{"compound": "amorphous aluminum tantalum oxide (Al₀.₆₇Ta₀.₃₃O₁.₈₃)", "method": "r2SCAN with HSE06's shift", "remark": "a learned potential made the glass", "calculated Tauc bandgap Eg [eV]": 5.00, "n(633 nm)": 1.847}
{"compound": "a-(B₀.₆Al₀.₄)₂O₃", "method": "r2SCAN with HSE06's shift", "remark": "a learned potential made the glass", "calculated Tauc bandgap Eg [eV]": 6.874, "n(633 nm)": 1.551}
{"compound": "amorphous Zr69Si25Hf6 oxide", "method": "r2SCAN with HSE06's shift", "remark": "a learned potential made the glass", "calculated Tauc bandgap Eg [eV]": 5.262, "n(633 nm)": 2.044}
{"compound": "amorphous silicon germanium boron oxide (Si₀.₅₉Ge₀.₃₂B₀.₀₉O₁.₉₅₅)", "method": "r2SCAN with HSE06's shift", "remark": "a learned potential made the glass", "calculated Tauc bandgap Eg [eV]": 5.979, "n(633 nm)": 1.520}
{"compound": "a-Y₁₆.₄Hf₁₆La₉.₇O₃₁.₉N₂₆.₁", "method": "r2SCAN with HSE06's shift", "remark": "a learned potential made the glass", "calculated Tauc bandgap Eg [eV]": 3.174, "n(633 nm)": 2.339}
{"compound": "a-Si₃₀.₆Al₉.₃Ca₂.₅O₁₇.₃N₄₀.₃", "method": "r2SCAN with HSE06's shift", "remark": "a learned potential made the glass", "calculated Tauc bandgap Eg [eV]": 4.973, "n(633 nm)": 1.900}
{"compound": "a-Se-P (5 at.% P, balance Se)", "method": "r2SCAN with HSE06's shift", "remark": "a learned potential made the glass; this method failed a lab check: Tauc gap, between like materials", "calculated Tauc bandgap Eg [eV]": 1.541}
{"compound": "amorphous tantalum lead bismuth oxide (Ta₀.₆Pb₀.₂₇Bi₀.₁₃O₁.₉₆₅)", "method": "r2SCAN with HSE06's shift", "remark": "a learned potential made the glass", "calculated Tauc bandgap Eg [eV]": 4.032, "n(633 nm)": 2.185}
{"compound": "a-Al₂₅Hf₁₀.₈Sr₄.₇Zr₂.₆O₃₂.₄N₂₄.₄", "method": "r2SCAN with HSE06's shift", "remark": "a learned potential made the glass", "calculated Tauc bandgap Eg [eV]": 3.70, "n(633 nm)": 2.065}
{"compound": "amorphous Ta42Hf30Sr15Zr13 oxide", "method": "r2SCAN with HSE06's shift", "remark": "a learned potential made the glass", "calculated Tauc bandgap Eg [eV]": 4.936, "n(633 nm)": 2.044}
{"compound": "a-Ge-Se-Sb (35 at.% Se and 27 at.% Sb, balance Ge)", "method": "r2SCAN with HSE06's shift", "remark": "a learned potential made the glass; this method failed a lab check: Tauc gap, between like materials", "calculated Tauc bandgap Eg [eV]": 0.514}
{"compound": "amorphous Zr91Al9 oxynitride with 23% N", "method": "r2SCAN with HSE06's shift", "remark": "a learned potential made the glass", "calculated Tauc bandgap Eg [eV]": 3.610, "n(633 nm)": 2.360}
{"compound": "amorphous Hf91Zr9 oxide", "method": "r2SCAN with HSE06's shift", "remark": "a learned potential made the glass", "calculated Tauc bandgap Eg [eV]": 5.38, "n(633 nm)": 2.105}
{"compound": "amorphous Si13Te87", "method": "r2SCAN with HSE06's shift", "remark": "a learned potential made the glass; this method failed a lab check: Tauc gap, between like materials", "calculated Tauc bandgap Eg [eV]": 0.679}
{"compound": "amorphous hafnium zirconium lanthanum silicon oxide (Hf₀.₅₆Zr₀.₃La₀.₀₉Si₀.₀₅O₁.₉₅₅)", "method": "r2SCAN with HSE06's shift", "remark": "a learned potential made the glass", "calculated Tauc bandgap Eg [eV]": 5.385, "n(633 nm)": 2.080}
{"compound": "amorphous lanthanum hafnium aluminum oxide (La₀.₇₁Hf₀.₂Al₀.₀₉O₁.₆)", "method": "r2SCAN with HSE06's shift", "remark": "a learned potential made the glass", "calculated Tauc bandgap Eg [eV]": 5.121, "n(633 nm)": 2.026}